Co₃O₆Sr in No. 12 by DFT-r2SCAN -> cell volume V (Z = 2) 236.2 Å³
niobium ditelluride in No. 194 by r²SCAN+rVV10 -> cell volume V 327.0 Å³, number of formula units Z 4, volume per atom 27.25 Å³